DFT results

C3Sc2Ti2 [C2/m] / DFT-r2SCAN / nearest neighbours (Ti–C) 2.10 Å / nearest neighbours (Sc–C) 2.23 Å
Ag3Co4 [I4/mmm] / DFT-PBEsol / volume 13.2 Å³/atom
HfSSe [P-3m1], random solid solution / r²SCAN+rVV10 / volume 23.9 Å³/atom
Ni2Si2Y [I4/mmm] / DFT (LDA) / density of states within about 0.2 eV of the Fermi level 0.597 states/eV per atom
GaPSc4Se2 [P2/m] / DFT-r2SCAN / states at the Fermi level 0.24 per eV per atom
C9H8N2O7S [P-1] / r²SCAN+rVV10 / nearest neighbours (H–O) 0.97 Å / nearest neighbours (H–N) 1.04 Å / nearest neighbours (C–H) 1.08 Å / nearest neighbours (O–N) 1.22 Å / nearest neighbours (C–O) 1.31 Å / nearest neighbours (C–N) 1.33 Å
Mg2O8Ti3 [P63mc], Ti monovacancy / DFT-HSE06 / transition level above valence band (0/-1) 1.77 eV / transition level below conduction band (0/-1) 2.62 eV
CuAu6Zn [P4/mmm] / DFT-r2SCAN / colour CIELAB (L*) 83 / colour CIELAB (a*) 17 / colour CIELAB (b*) 16 / colour CIELAB (C*) 23